Computed values

formula & space group & system & functional & remark & result & lab value \\
\hline
Cu$_3$AlSe$_4$ & No. 121 & - & DFT-r2SCAN & - & electron occupation of the 3d subshell per copper atom 9.6; centre of gravity of the occupied Cu 3d states with respect to the Fermi energy -2.29 eV; electron occupation of the 3p subshell per aluminum atom 1.7; electron occupation of the 4p subshell per selenium atom 4.7; centre of gravity of the occupied Se 4p states with respect to the Fermi energy -3.31 eV & - \\
amorphous As45S50Se5 & - & - & r2SCAN with HSE06's shift & a learned potential made the glass & real part of the refractive index at 1550 nm 2.565 & - \\
Ba$_3$Al$_{10}$GeO$_{20}$ & No. 12 & - & DFT-r2SCAN & - & heat capacity per unit mass at constant volume and 298 K 0.539 J g⁻¹ K⁻¹ & - \\
Dy$_2$OS$_2$ & No. 14 & F substituting for S, 4e Wyckoff site, (x, y, z) = (0.18, 0.63, 0.58) & r2SCAN with HSE06 band edges & 4f levels left out & E(0/+1) - E$_{VBM}$ 3.45 eV; E$_{CBM}$ - E(0/+1) 0.09 eV & - \\
Fm-3m Al(100) on P4/nmm NdOCl(001) & - & - & r2SCAN+rVV10 & this method failed a lab check: work of separation & work of interfacial separation 0.241 J m-2 & - \\
K$_3$InCl$_6$ & No. 14 & - & r2SCAN+rVV10 & - & elastic modulus c$_{46}$ -1.8 GPa & - \\
rutile SnO$_2$ & No. 136 & - & DFT-r2SCAN & - & frequency of the most intense Raman mode 625 cm-1; strongest Raman peak area as % of total spectral area 74; absolute Raman efficiency of the dominant peak 46 ×10⁻⁹ per cm per sr; spectrally integrated Raman efficiency (all bands) 63 ×10⁻⁹ per cm per sr; mean ε$_∞$ 4.12 & electronic permittivity = 4 (rutile) \\
AgMgScF$_6$ & No. 163 & - & DFT-r2SCAN & - & electric field gradient (EFG) V$_{zz}$ at silver nuclei 0.23 ×10²¹ V/m²; quadrupole asymmetry parameter for silver 0.00; electric field gradient (EFG) V$_{zz}$ at magnesium nuclei 0.46 ×10²¹ V/m²; quadrupole asymmetry parameter for magnesium 0.00; absolute value of the nuclear quadrupole coupling constant of magnesium 2.21 MHz; Mg NQR frequency ν$_{NQR}$ (highest line) 0.662 MHz & - \\
Sc2NiIr3 & R-3m & - & DFT-r2SCAN & - & DOS at the Fermi level 0.74 per eV per atom & - \\
anti-K2NiF4-type Ba$_4$Bi$_2$O & - & - & r2SCAN+rVV10 & - & E_above_hull 0.0 meV per atom; cohesive energy (E$_{coh}$) 4.13 eV/atom; ρ 6.33 g/cm^3; heat of formation with spin-orbit effects included -1.710 eV/atom & - \\
Sr$_2$Rh$_3$Ga$_5$ & No. 72 & - & DFT-r2SCAN & - & avg. Bader charge (Sr) 1.36 e; avg. Bader charge (Rh) -0.96 e; avg. Bader charge (Ga) 0.03 e & - \\
GdTmCu$_2$O$_4$ & No. 164 & - & DFT-r2SCAN & - & separation of the two highest valence bands in the VBM spin channel 0.00 eV & - \\